1. Sc6Ga2O (space group Fm-3m): rSCAN unit cell volume 667.4 Å³, number of atoms in the cell 36, volume per atom 18.54 Å³
2. PtCe (space group Cmcm, No. 63): HSEsol unit cell volume (8 atoms) 190.4 Å³
3. Zr₄HfN₄ (space group I4/m, No. 87): r²SCAN unit cell volume 239.9 Å³, number of formula units Z 2, volume per atom 13.33 Å³
4. Ba2HoCu3O6 (space group P4/mmm): r2SCAN+U volume of the conventional unit cell 175.4 Å³, number of formula units Z 1, volume per atom 14.62 Å³
5. Zr3Zn3C (space group Fd-3m): r²SCAN unit cell volume 1808 Å³, number of atoms in the cell 112
6. SnCs₂Cl₃I₃ (space group R3m, No. 160): GGA-PBE volume of the unit cell (hexagonal axes, Z = 3) 1162 Å³
7. NiAuHf₂ (space group Amm2, No. 38): r2SCAN+rVV10 unit-cell volume 142.9 Å³, number of formula units Z 2
8. Sc3Zr4Ge6Te (space group Pmmn): r2SCAN+rVV10 unit cell volume (28 atoms) 549.4 Å³, volume per atom 19.62 Å³
9. Al₈Cu₂PtIr (space group P422, No. 89): GGA-PBEsol unit cell volume (12 atoms) 181.4 Å³
10. Ca6Al2O (space group C2/m): r²SCAN volume of the conventional unit cell 479.7 Å³, number of atoms in the cell 18, volume per atom 26.65 Å³
11. Hg3GeS2F6 (space group P-3m1): r2SCAN+D4 unit cell volume (Z = 1) 218.6 Å³
12. Ga₆P₄AsSb (space group Cm, No. 8): GGA-PBE cell volume 545.4 Å³, number of formula units Z 2